DyCuO3 (Pnma) / r2SCAN+U / ΔHf -2.32 eV atom⁻¹
Mn2(SO4)3 (R-3), at 300 K / r2SCAN+U / frequency ω at which the normalized cumulative κL of 100 nm grains reaches 50% 54 cm⁻¹ / frequency ω at which the normalized cumulative κL of 100 nm grains reaches 90% 209 cm⁻¹
Cu3PtO6 (R3) / HSE06 / calculated lowest direct bandgap 0.79 eV
SrHg2 (Imma) / r²SCAN / bulk modulus B 32 GPa
Cu12GaSi3 (P4/mmm) / r²SCAN / C11 215 GPa / C12 133 GPa / C13 133 GPa / C33 214 GPa / C44 86.2 GPa / C66 86.4 GPa
NaTl-type NaIn / HSE06+SOC / undoped Seebeck coefficient α at room temperature (scattering rate ∝ DOS) 4 uV/K / undoped Seebeck coefficient α at 600 K (scattering rate ∝ DOS) 10 uV/K / undoped Seebeck coefficient α at 900 K (scattering rate ∝ DOS) 12 uV/K
LaNi2SbN (Cmcm) / r²SCAN (remark: metallic, and in good metals electrons carry most of the heat) / bulk-to-shear modulus ratio 2.34 / longitudinal sound velocity 4.99 km/s / transverse elastic wave velocity vt 2.61 km/s / average sound velocity 2.92 km/s / Debye temperature 343 K / κ_min 0.88 W/m·K
Ta4Ni3S16 (C2/m) / r2SCAN+rVV10 / mean atoms-in-molecules (AIM) basin volume for Ni 9.3 Å3 / mean atoms-in-molecules (AIM) basin volume for Ta 11.4 Å3 / mean atoms-in-molecules (AIM) basin volume for S 22.3 Å3
Sn2B2O5 (P1) / r2SCAN+SOC / valence-band spin-splitting energy 7 meV / spin splitting of the conduction band 0.00 meV / spin-splitting strength α in the conduction band 0.05 eV Å
hexagonal ZrRuP(10-10) slab, top layer Zr, then P / r²SCAN / shift of the outer Zr atoms toward the vacuum, relative to the slab midplane -0.18 Å
BaTiIrO6 (P312), at 300 K / r²SCAN / upper cut-off frequency enclosing 50% of the integrated spectral thermal conductivity κ(ω) 47 cm⁻¹ / upper cut-off frequency enclosing 90% of the integrated spectral thermal conductivity κ(ω) 134 cm⁻¹
BiSbSiO6 (P312) / r²SCAN / ρ 6.90 g/cm^3 / cohesive energy of the solid 4.89 eV atom⁻¹
Sr6HfO8 (Fm-3m) / r2SCAN+SOC / valence-band spin-splitting energy 0.00 meV / VB spin-splitting coefficient α 0.00 eV Å / spin splitting of the conduction band 0.00 meV / spin-splitting strength α in the conduction band 0.00 eV Å
amorphous Si31Ba7.2Al4.2O21.3N36.2 / r2SCAN+rVV10 (remark: a learned potential made the glass) / mass density 3.433 g/cm^3 / tensile modulus 122.750 GPa / average cation CN 4.567 / mean bond distance 2.060 Å / formation energy E_f -1.831 eV atom⁻¹
beta-Ga2O3 (C2/m), S on O's site next to Zr on Ga's site / HSE06 / binding energy (Fermi energy at mid-gap, positive = bound) -0.56 eV / binding energy (Fermi energy at the conduction band edge, positive = bound) -0.56 eV / binding energy (neutral pair from neutral constituents, positive = bound) -0.56 eV
Ba2TaN3 (C2/c), barium 3d core state, reference: barium, in space group 229 / r²SCAN / core-level binding energy referenced to the VBM 778.83 eV / core-level ΔEb -1.67 eV / core-level shift excluding final-state screening -2.95 eV / screening contribution to the core-level shift 1.28 eV
N-Nb2O5, hole carriers / HSE06+SOC (remark: The holes are so heavy that they may hop rather than move in bands, which the calculation assumes) / S (600 K, doping 1e+18 cm⁻³) 758 uV/K / S (600 K, doping 1e+19 cm⁻³) 560 uV/K / S (600 K, doping 1e+20 cm⁻³) 361 uV/K / S (600 K, doping 1e+21 cm⁻³) 156 uV/K
LiTa3O8 (C2/c), oxygen 1s core state, reference: IrO2, in space group 136 / r²SCAN / core-level binding energy referenced to the VBM 527.91 eV / core-level ΔEb -2.09 eV / core-level shift excluding final-state screening -3.59 eV / screening contribution to the core-level shift 1.50 eV
LaSbO4 (C2/c) / r2SCAN shifted to the HSE06 gap / direct absorption onset at α = 1 μm⁻¹ 4.53 eV / calculated energy difference ΔE (absorption onset minus band gap) 0.37 eV / direct absorption onset at α = 10 μm⁻¹ 5.34 eV / direct absorption coefficient at 589 nm 0.00 per μm / η_max of an ideal 0.5 μm thick solar cell (direct transitions only) 0.0 %
Cu2ZnSiS4 (Pc), electrons / r2SCAN+SOC / S (600 K, doping 1e+18 cm⁻³) -466 uV/K / S (600 K, doping 1e+19 cm⁻³) -284 uV/K / S (600 K, doping 1e+20 cm⁻³) -176 uV/K / S (600 K, doping 1e+21 cm⁻³) -89 uV/K
Zn4Si3GeO12 (Cm) / MACE-MPA-0 (machine-learned potential) (remark: doubtful: the cell and its end members may not have kept one structure) / mixing energy relative to ZnSiO3 and ZnGeO3 in the Ibam structure 6.255 meV/atom
In2GaP2Sb(010) slab (Imm2), 18.8 Å film / HSE06 / surface energy σ 0.68 J m-2
AuZnAs (P-42m) / MACE-MPA-0 (machine-learned potential) / Hill shear modulus 7.49 GPa / Hill Young's modulus EH 21.82 GPa / highest phonon frequency at q = 0 for the cell used in the calculation 168.1 cm⁻¹ / total-energy difference E − E(ordered F-43m) 5.577 meV/atom / Poisson's ratio (Voigt–Reuss–Hill average) 0.456 / longitudinal acoustic velocity (polycrystalline average) 3.161 km/s
TiIrAl (P63/mmc) / r²SCAN / ΔHf -0.86 eV atom⁻¹